Simulation summary

Q: What does PET-OMat-S (machine-learned potential) give for wurtzite CdTe (P63mc)?
A: The unit-cell volume is 145.5 Å³ and the number of atoms in the cell is 4.

Task: estimate the r²SCAN result for SnTaSe2 (P63/mmc).
Answer: unit-cell volume 188.9 Å³ and number of formula units Z 2

Task: estimate the LDA result for GaB$_5$N$_4$P$_2$ (Cm).
Answer: unit-cell volume (Z = 2) 294.3 Å³

Task: estimate the SCAN result for hexagonal SnFe$_3$.
Answer: unit-cell volume (8 atoms) 111.8 Å³

Q: What does r²SCAN give for GaAgZr (Amm2)?
A: The unit-cell volume is 109.6 Å³ and the number of atoms in the cell is 6.

Task: estimate the PET-OMat-S (machine-learned potential) result for Pb2Zn3S2Se3 (R3m).
Answer: unit-cell volume (hexagonal axes, Z = 3) 832.3 Å³

Task: estimate the r²SCAN+rVV10 result for ZrInAgTe$_4$ (Pm).
Answer: unit-cell volume (28 atoms) 900.2 Å³

Task: estimate the SevenNet-l3i5 (machine-learned potential) result for Rh$_3$Ir (P-6m2).
Answer: unit-cell volume (8 atoms) 115.1 Å³ and volume per atom 14.38 Å³